Simulation summary

With DFT-r2SCAN, we obtain for CrFe8Ge3 (space group C2) (close pair) a density of states N(E) averaged over approximately E$_F$ ± 0.4 eV of 0.546 states/eV per atom, a spin polarization near E$_F$ of -13.44 %, a cell spin magnetic moment of 38.86 Bohr magnetons and a maximum spin magnetic moment on a single atom of 2.539 Bohr magnetons.
With r²SCAN+rVV10, we obtain for VMnFeMg (space group F$\bar{4}$3m) (remark: doubtful) a density of states N(E) averaged over approximately E$_F$ ± 0.4 eV of 0.568 states/eV per atom, a spin polarization near E$_F$ of -6.17 % and a maximum spin magnetic moment on a single atom of 3.703 Bohr magnetons.
Calculations on Zr$_2$FeZn$_3$ (space group R$\bar{3}$m) with DFT-PBEsol yield a density of states N(E) averaged over approximately E$_F$ ± 0.4 eV of 0.921 states/eV per atom, a G$_H$ of 67.54 GPa, a VRH Young's modulus of 171.2 GPa, a C11 of 198.1 GPa, a C12 of 85.30 GPa and a C13 of 80.00 GPa.
With vdW-DF2, we obtain for MgHf$_4$TiNi$_6$ (space group Imm2) ((001) in-plane biaxial strain of +1%) a density of states N(E) averaged over approximately E$_F$ ± 0.4 eV of 0.821 states/eV per atom.